* trigonal Sn2Sb2Se5 (P-3m1), temperature: 900, bands: hse06, carriers: holes, doping: 19: perturbation theory (r2SCAN) high-frequency dielectric constant ε_∞ used in the AMSET calculation 24.8
* Te4S (C2), temperature: 300, bands: hse06, carriers: electrons, doping: 19: perturbation theory (r2SCAN) high-frequency dielectric constant ε_∞ used in the AMSET calculation 20.9
* cubic bismuth rhodium selenide (BiRhSe) (P2_13): perturbation theory (r2SCAN) high-frequency dielectric constant ε_∞ used in the AMSET calculation 27.1